Calculated properties

Within r2SCAN, orthorhombic Ti3VO8 [C222, No. 21] is found to have a magnetic moment of 0.01 μB per formula unit. Within r2SCAN, lacroixite (NaAl(PO4)F) is found to have a magnetic moment of 0.00 μB per formula unit. Within r2SCAN, monoclinic VAl2P3O12 [C2, No. 5] (remark: another spin order may be lower) is found to have a magnetic moment of 2.00 μB per formula unit. Within r2SCAN+D4, rhombohedral BiFeO3 [R3c, No. 161] (remark: in its own antiferromagnetic order) is found to have a magnetic moment of 0.00 μB per formula unit. monoclinic RbAg2Te2 [P2_1/m, No. 11] was studied in r2SCAN+rVV10, where its magnetic moment equals 0.00 μB per formula unit. Within r2SCAN+rVV10, cubic CsRbNaSb [F-43m, No. 216] is found to have a magnetic moment of 0.00 μB per formula unit. Within PBEsol, trigonal NiPt2Al6 [P-3m1, No. 164] is found to have a magnetic moment of 0.00 μB per formula unit. Within r2SCAN, L12 FePd3 [Pm-3m, No. 221] is found to have a magnetic moment of 4.42 μB per formula unit. Within r2SCAN, tetragonal Cs2VI5Br [I4mm, No. 107] (remark: doubtful: the smearing may have much effect on the result; another spin order may be lower) is found to have a magnetic moment of 1.01 μB per formula unit. tetragonal Fe2NiGa [P4_2/mmc, No. 131] was studied in PBE, where its magnetic moment equals 5.06 μB per formula unit. Within r2SCAN, hexagonal NiTa3S6 [P6_322, No. 182] is found to have a magnetic moment of 0.00 μB per formula unit. tetragonal YIr2Si2 [I4/mmm, No. 139] was studied in r2SCAN, where its magnetic moment equals 0.00 μB per formula unit. Cr2GaN MAX phase was studied in r2SCAN+rVV10, where its magnetic moment equals 0.00 μB per formula unit. Within r2SCAN, MnFe2Co4Pd2 [P3m1] (remark: another spin order may be lower) is found to have a magnetic moment of 16.79 μB per formula unit. monoclinic CrSbO4 [P2_1/c, No. 14] was studied in r2SCAN+U, where its magnetic moment equals 0.00 μB per formula unit. Within MS-PBEl, orthorhombic Mo2Co5Rh [Amm2, No. 38] (remark: other calculations of this phase find no net moment) is found to have a magnetic moment of 3.09 μB per formula unit.